{"formula": "W3Ir", "sg": "Pm-3n", "xc": "vdW-DF3-opt2", "volume of the unit cell (Z = 2) [Å³]": 124.5}